We ran r2SCAN+rVV10 on NbF5 (space group Pnma) and found that its electrons per atom (filled shells, Nb 4d) is 2.2, its band centre from the valence band top (filled shells, Nb 4d) is -2.85 eV, its electrons per atom (filled shells, F 2p) is 5.4 and its band centre from the valence band top (filled shells, F 2p) is -1.43 eV. We ran r²SCAN on V₅Pt (space group No. 65) (in the unit cell of V₅Ni) and found that its lowest optical phonon at the zone centre (negative if imaginary) is 149.8 cm⁻¹. When alpha-PbO2-type tin dioxide (space group No. 60) is calculated with r²SCAN, the electronic permittivity is 4.21, the ionic permittivity is 7.44, the refractive index is 2.05, the birefringence is 0.042, the reflectance below the gap is 0.119 and the electronic polarisability is 4.39 Å³ per formula unit. Experimentally, SnO2 (cassiterite (tetragonal), P42/mnm) has a size of the birefringence of 0.096. Experimentally, SnO2 (rutile, P42/mnm) has an electronic permittivity of 4 and a refractive index of 2.006. We ran HISS on a Hg₃STe₂(010) slab (space group No. 36) (11.5 Å thin film) and found that its surface ionization energy is 5.81 eV. We ran r²SCAN on CrMnAs (space group No. 129) and found that its elastic constant (C11) is 125 GPa, its elastic constant (C12) is 25.6 GPa, its elastic constant (C13) is 51.1 GPa, its elastic constant (C33) is 173 GPa, its elastic constant (C44) is 37.1 GPa and its elastic constant (C66) is 26.1 GPa. We ran r2SCAN+rVV10 with HSE06 band edges on the MoₓW₁₋ₓTe₂ (x = 0.5)/WSSe vdW heterojunction (remark: this method failed a lab check: barrier for holes) and found that its hole barrier from the lower sheet into the upper is -0.297 eV. We ran r2SCAN with spin–orbit coupling on C12H7CuN6O2 (space group P21) and found that its valence spin splitting is 0.00 meV and its conduction spin splitting is 1 meV. We ran LDA on Ta2AgCl12 (space group P-1) and found that its theoretical band gap is 0.00 eV. We ran r2SCAN+rVV10 on tetragonal AgInS₂(110)/tetragonal CdSnP₂(110) and found that its work of separation is 1.38 J/m², its shortest distance across is 2.44 Å and its interface dipole is 0.30 eV. We ran r2SCAN+U on Ba₂Co₂F₁₁ (space group No. 145) and found that its log moment slope with log volume is -0.01 and its hydrostatic bulk modulus is 13.5 GPa. We ran r²SCAN on chalcopyrite cadmium silicon arsenide (space group No. 122) and found that its strongest Raman line is 83 cm-1, its strongest Raman line percent of area is 24, its strongest Raman line efficiency is 980 ×10⁻⁹ per cm per sr, its total Raman efficiency is 4100 ×10⁻⁹ per cm per sr and its mean electronic permittivity is 11.43. Experimentally, it has an electronic permittivity of 11.6 (in the basal plane). When Ga substituting for Ge in ordered Ge₀.₁₈₇₅Si₀.₈₁₂₅ (space group No. 1) (1a site, fractional coordinates 0.5, 0.82, 0.06, growth limit where the defect forms most readily) is calculated with r2SCAN with HSE06 band edges, the formation energy with Fermi level at valence band top (charge 0) is 0.86 eV and the formation energy with Fermi level at valence band top (charge -1) is 0.89 eV. When alpha-VO(TeO₃) is calculated with r2SCAN+U, the gap slope with pressure is -36.1 meV/GPa, the theoretical gap slope with log volume is 2.65 eV, the theoretical least direct gap slope with log volume is 2.26 eV, the log moment slope with log volume is 0.25 and the hydrostatic bulk modulus is 73.3 GPa. When hexagonal lithium phosphide (space group No. 194) is calculated with r2SCAN with spin–orbit coupling (remark: The undoped crystal's own electrons and holes change the coefficient by 10 μV/K or more up to 10¹⁸ per cm³ at 900 K, and the second set's often at heavier doping and lower temperature too. Those values hang on the gap, and on giving electrons and holes the same relaxation time. r2SCAN usually makes a gap too narrow. HSE06 gives these bands a gap of 1.28 eV), the undoped Seebeck coefficient (a, 600 K) is -331 μV/K, the undoped Seebeck coefficient (a, 900 K) is -192 μV/K, the undoped Seebeck coefficient (c, 600 K) is -823 μV/K and the undoped Seebeck coefficient (c, 900 K) is -585 μV/K. When AgIn₄AlTe₈ (space group No. 111) is calculated with r2SCAN+rVV10 shifted to the HSE06 gap, the theoretical onset above band gap is 0.08 eV, the onset of direct absorption at 10 per μm is 2.35 eV, the direct absorption at 589 nm is 8.6 per μm and the efficiency of an ideal solar cell 0.5 μm thick by direct absorption is 30.2 %. We ran r²SCAN on Cd5ZnS2Te4 (space group P3m1) and found that its bulk modulus is 47 GPa. When Ag₃Au₄Ge (space group No. 139) is calculated with r²SCAN, the reflectance (450 nm) is 63 %, the reflectance (550 nm) is 69 %, the reflectance (633 nm) is 72 % and the reflectance (650 nm) is 72 %. We ran r2SCAN with HSE06 band edges on Mg substituting for Al in ordered In₀.₂₅Al₀.₇₅P (space group No. 215) (remark: further charges may be stable) and found that its unpaired electrons (charge 0) is 1 and its unpaired electrons (charge -1) is 0.00. When L21 Rh₂HfIn is calculated with r²SCAN, the reflectance (450 nm) is 44 %, the reflectance (550 nm) is 36 %, the reflectance (633 nm) is 46 % and the reflectance (650 nm) is 47 %. When the 119Sn Mössbauer spectrum of Y₃PtAl₃Sn₂ (space group No. 189) is calculated with r²SCAN, the isomer shift against CaSnO3 or SnO2 (Sn) is 1.76 mm/s, the quadrupole splitting (Sn) is 1.36 mm/s, the field gradient Vzz (Sn) is -16.5 ×10²¹ V/m² and the field gradient's asymmetry (Sn) is 0.00. We ran r²SCAN on RuRh₅ (space group No. 65) and found that its wavelength (dip in reflectance) is 400 nm and its reflectance (dip in reflectance) is 75 %. When MgZn₂Cr₃O₈ (space group No. 166) is calculated with r2SCAN+U, the plasma frequency is 0.70 eV, the rms Fermi velocity is 1.18 ×10⁵ m/s, the resistivity times mean free path is 124 ×10⁻¹⁶ Ω m², the lowest plasma frequency is 0.68 eV, the highest plasma frequency is 0.71 eV and the resistivity times mean free path along best axis is 121 ×10⁻¹⁶ Ω m². When TiIn₆ (space group No. 225) is calculated with HSE, the theoretical band gap is 0.00 eV. When Ag₂MgO₂ (space group No. 166) is calculated with r²SCAN (remark: the magnetic order is undecided), the largest atomic moment is 0.07 μB, the magnetisation is 0.03 T and the size of the spin polarisation at Fermi level is 63 %. We ran r2SCAN+rVV10 on CuCd2GaTe4 (space group I-42m) and found that its bulk modulus is 49 GPa. We ran MACE-MPA-0 (machine-learned potential) on Ba₂TaGeO₆ (space group No. 123) and found that its bulk modulus is 115 GPa. When the Ba vacancy in Ba₂Cu₂Cd₂S₅ (space group No. 12) (at the allowed chemical potentials that minimize its formation energy) is calculated with r2SCAN with HSE06 band edges (remark: further charges may be stable), the formation energy with Fermi level at valence band top (charge +2) is 2.52 eV, the formation energy with Fermi level at valence band top (charge -1) is 2.16 eV and the formation energy with Fermi level at valence band top (charge -2) is 2.83 eV. We ran r²SCAN on La₂PtAl₃ (space group No. 194) and found that its states at the Fermi level per eV per atom of its element (La 5d) is 0.98, its states at the Fermi level per eV per atom of its element (La 4f) is 0.11, its states at the Fermi level per eV per atom of its element (Pt 5d) is 0.28 and its states at the Fermi level per eV per atom of its element (Al 3p) is 0.30. We ran r²SCAN on AuScSnS₃ (space group No. 62) and found that its elastic constant (C44) is 20.8 GPa, its elastic constant (C55) is 21.5 GPa and its elastic constant (C66) is 36.5 GPa. We ran r²SCAN on Pd₆Ni₂AgSn₃ (space group No. 12) and found that its volume is 15.6 Å³/atom. When MoRu3 (space group P-6m2) (at 600 K) is calculated with r²SCAN, the cubic forces at classical thermal displacements percent of harmonic is 20, the four phonon percent of heat carrying phonons scattering is 20 and the tunnelling percent of conductivity is 1. We ran r2SCAN+rVV10 on Ag₃(CO₃)₂ (space group No. 2) and found that its energy of formation is -0.88 eV/atom.